Ca3Ga2Sb4 [Pnnm] by r2SCAN+rVV10 -> states at the Fermi level 0.015 per eV per atom
Cs$_4$BaF$_6$ [R$\bar{3}$c] by r²SCAN -> bulk modulus 21 GPa
Co5B16 [Pmma], at 300 K by r²SCAN -> frequency below which heat is carried (50%) 113 cm-1, frequency below which heat is carried (90%) 260 cm-1
Y$_3$Au$_4$Al$_2$ [Amm2] by r²SCAN -> nearest neighbours (Au–Al) 2.62 Å, nearest neighbours (Au–Au) 2.96 Å, nearest neighbours (Y–Au) 2.96 Å